DFT results

* AlHf2 (No. 194): PET-MAD-S 1.6 (machine-learned potential) conventional cell volume (Z = 2) 118.5 Å³, volume per atom 19.75 Å³